Simulation summary

| Crystal | Symmetry | Functional | Result |
|---|---|---|---|
| Pt3Bi2S2 | I2_13 | r2SCAN | total DOS at the Fermi energy calculated with SOC 0.25 per eV per atom |
| ordered Hf2.5Ti2.5Sn3 | Amm2 | r2SCAN | total DOS at the Fermi energy calculated with SOC 0.60 per eV per atom |
| Ag5Bi | Cmmm | r2SCAN | total DOS at the Fermi energy calculated with SOC 0.29 per eV per atom |
| ordered LaSn0.5Si0.5 | P2_1/m | r2SCAN | total DOS at the Fermi energy calculated with SOC 0.57 per eV per atom |
| Na3Pa2NpTe6 | C2/m | r2SCAN+rVV10 | total DOS at the Fermi energy calculated with SOC 0.37 per eV per atom |
| Mg2PtAg | P4/mmm | r2SCAN | total DOS at the Fermi energy calculated with SOC 0.36 per eV per atom |
| Y4Cu2AuZn | R-3m | r2SCAN | total DOS at the Fermi energy calculated with SOC 0.58 per eV per atom |
| BaTa12S16 | Cm | r2SCAN | total DOS at the Fermi energy calculated with SOC 0.09 per eV per atom |
| Cs3Tl2NpSe6 | C2/m | r2SCAN+rVV10 | total DOS at the Fermi energy calculated with SOC 0.43 per eV per atom |
| LaRhIr | Imma | r2SCAN | total DOS at the Fermi energy calculated with SOC 0.49 per eV per atom; cohesive energy including spin-orbit coupling 5.93 eV/atom |
| HfTi3C2As2 | P3m1 | r2SCAN | total DOS at the Fermi energy calculated with SOC 0.67 per eV per atom |
| BiGaSbO6 | P-31c | r2SCAN | total DOS at the Fermi energy calculated with SOC 0.23 per eV per atom |